[r2SCAN meta-GGA] orthorhombic Zn₂Au₃La (space group Cmcm): La 5d partial density of states at the Fermi level per eV per La atom = 0.83, La 4f partial density of states at the Fermi level per eV per La atom = 0.13, Au 5d partial density of states at the Fermi level per eV per Au atom = 0.048, Zn 3d partial density of states at the Fermi level per eV per Zn atom = 0.006
[r2SCAN+U] MnScTiO5 (space group P4mm): formation energy per atom = -2.86 eV atom⁻¹
[HSE06 hybrid DFT] cubic yttrium sesquioxide (space group Ia3̄), substitutional fluorine on the oxygen site complexed with substitutional zirconium on the yttrium site: net spin moment at charge +2 = 0 μ_B, net spin moment at charge +1 = 1 μ_B, net spin moment at charge 0 = 0 μ_B, net spin moment at charge -1 = 1 μ_B
[r2SCAN+SOC] rhombohedral Al₄CdP₄Se (space group R3m), holes: peak τ-scaled power factor σS²/τ at room temperature = 3.1 ×10¹⁰ W/(m K² s), peak τ-scaled power factor σS²/τ at 600 K = 13 ×10¹⁰ W/(m K² s), peak τ-scaled power factor σS²/τ at 900 K = 28 ×10¹⁰ W/(m K² s)
[HSE06 hybrid DFT] tetragonal AgLiSO₄ (space group I4̄), (100) facet, 7.6 Å film: surface ionization potential (IP) = 7.89 eV
[r2SCAN, from the Fermi surface] rhombohedral copper disulphide (space group R3m): average plasma frequency (r2SCAN) = 3.98 eV
[r2SCAN meta-GGA] cubic Al₂NiSc₃C (space group Fd3̄m): compression modulus = 122 GPa
[r2SCAN+U+rVV10] Fr2NiCl5 (space group P4/mmm): distance to the convex hull = 85 meV atom⁻¹, mass per unit volume = 4.33 g/cm³, heat of formation with spin-orbit effects included = -1.484 eV atom⁻¹